Calculated properties

r2SCAN+rVV10 predicts that KNaNb2Te4 (P21/m) has a unit-cell volume (16 atoms) of 425.1 Å³.
PBEsol gives TiSn$_3$O$_8$ (C2/m) a unit-cell volume of 282.1 Å³, a number of atoms in the cell of 24 and a volume per atom of 11.76 Å³.
r2SCAN+rVV10 gives SrGe7N10 (Pc) a unit-cell volume (Z = 2) of 496.4 Å³.
PBEsol gives arsenopyrite FeAsS a unit-cell volume (12 atoms) of 166.6 Å³.
PBEsol predicts that Zr2GeSiO8 (I-4) has a unit-cell volume of 243.8 Å³ and a number of formula units Z of 2.
CHGNet 0.3.0 (machine-learned potential) gives CoAuIn$_4$ (R-3m) a unit-cell volume (hexagonal axes) of 397.0 Å³ and a number of atoms in the cell of 18.
PBE gives TmCr$_4$C$_4$ (P4$_2$/n) a unit-cell volume of 182.7 Å³ and a number of formula units Z of 2.
LDA gives Ga$_2$Al$_3$ (Immm) a unit-cell volume of 163.1 Å³, a number of formula units Z of 2 and a volume per atom of 16.31 Å³.
PBE predicts that TaNbS$_5$ (I4mm) has a unit-cell volume of 482.0 Å³ and a number of formula units Z of 2.
rev-vdW-DF2 gives WO3 (Pm-3m) a unit-cell volume (4 atoms) of 55.91 Å³.
PET-OMAD-S (machine-learned potential) gives CuGaAsCl (I2$_1$2$_1$2$_1$) a unit-cell volume (Z = 4) of 344.1 Å³ and a volume per atom of 21.50 Å³.
PBE gives AuLi$_7$O$_4$ (R-3m) a unit-cell volume (hexagonal axes) of 462.8 Å³ and a number of formula units Z of 3.
HSE06 gives Cu$_3$Ga$_3$SiSe$_8$ (P-4) a unit-cell volume (Z = 1) of 340.8 Å³.
r²SCAN gives Ti$_3$N$_2$ (R-3c) a unit-cell volume (hexagonal axes, 30 atoms) of 333.6 Å³.
PBE gives CaZn$_2$P$_2$ (P-3m1) a unit-cell volume of 96.95 Å³, a number of atoms in the cell of 5 and a volume per atom of 19.39 Å³.
r2SCAN+rVV10 predicts that Li$_2$BeC$_6$H$_3$ (P-3c1) has a unit-cell volume (24 atoms) of 195.8 Å³.
PET-OMAD-S (machine-learned potential) predicts that Mg2Pt4B (Cmmm) has a unit-cell volume of 206.3 Å³ and a number of atoms in the cell of 14.
SevenNet-l3i5 (machine-learned potential) predicts that La$_2$PbTiO$_6$ (R-3) has a unit-cell volume (hexagonal axes) of 463.7 Å³ and a number of formula units Z of 3.
HSE06 gives Ca$_8$Bi$_3$PO$_2$ (Amm2) a unit-cell volume (28 atoms) of 716.3 Å³.
PBEsol predicts that Zr$_4$Al (I4/mmm) has a unit-cell volume (Z = 2) of 209.7 Å³ and a volume per atom of 20.97 Å³.
r²SCAN gives TiNb$_3$Ni$_{12}$ (Pmm2) a unit-cell volume of 190.4 Å³ and a number of atoms in the cell of 16.
HSE06+D3 gives TiS$_3$ (P2$_1$/m) a unit-cell volume (Z = 2) of 147.6 Å³ and a volume per atom of 18.45 Å³.
HSE06 gives Ga$_3$SbP$_2$ (Imm2) a unit-cell volume of 275.0 Å³ and a number of formula units Z of 2.
r²SCAN gives Ca$_2$LaInO (P4/mmm) a unit-cell volume of 121.3 Å³ and a number of formula units Z of 1.